Computed values

KOsH₂Br₈ [P-1], Os-189 Moessbauer spectrometry
functional: r2SCAN+rVV10
isomer shift against a source of ¹⁸⁹Ir (Os): 0.34 mm/s

Na₂NiOsO₆ [P2₁/c], Os-189 Moessbauer spectrometry
functional: r²SCAN
isomer shift against a source of ¹⁸⁹Ir (Os): -2.50 mm/s

NaNd2OsO6 [P21/c], 189Os Mössbauer spectrum
functional: r²SCAN
isomer shift against a source of ¹⁸⁹Ir (Os): -0.18 mm/s

Ac₂HgOsO₈ [C2/m], Os-189 Moessbauer spectrometry
functional: r²SCAN
isomer shift against a source of ¹⁸⁹Ir (Os): -2.63 mm/s

Ca₂OsH₆ [Fm-3m], Os-189 Moessbauer spectrometry
functional: r²SCAN
isomer shift against a source of ¹⁸⁹Ir (Os): 0.17 mm/s
quadrupole coupling (Os): 0.00 mm/s

SmOsSi₃ [I4mm], Os-189 Moessbauer spectrometry
functional: r²SCAN
isomer shift against a source of ¹⁸⁹Ir (Os): -0.54 mm/s

Ce₂Ni₃Os [R-3m], Os-189 Moessbauer spectrometry
functional: r²SCAN
isomer shift against a source of ¹⁸⁹Ir (Os): -1.55 mm/s